Simulation summary

* monoclinic Bi2PtPd4 (C2/m): r2SCAN V_zz(Bi) -19.7 ×10²¹ V/m², η of the EFG at Bi 0.01, Bi quadrupolar coupling magnitude 201 MHz, highest-frequency Bi NQR line 33.5 MHz
* tetragonal Ga10AgLa2 (I4/mmm): r2SCAN bare Drude plasma energy 4.49 eV, minimum Drude plasma frequency over polarization directions 1.96 eV, energy of the lowest-lying plasmon 13.39 eV, plasmonic FOM (−Re ε/Im ε) at 633 nm 0.18, absorptance averaged over the solar spectrum in the opaque limit 34 %, luminous transmittance of a 10 nm thick film 15 %